[DFT-PBEsol] Sc₃InO₆ (space group R3̄, no. 148): bulk modulus = 173 GPa
[DFT (r2SCAN)] Ga₅AlP₃As₃ (space group P3m1, no. 156): hole mass (harmonic mean over directions) = 0.214 m_e
[r2SCAN+rVV10 with HSE06 band edges] film of rock-salt NbN (100) on cubic GeTe (100) (remark: this method failed a lab check: a barrier's change between two metals on one substrate): electron barrier = -0.03 eV, hole barrier = 0.31 eV
[r2SCAN+D4] Ti₅Ir (space group Cmmm, no. 65): formation energy = -0.35 eV per atom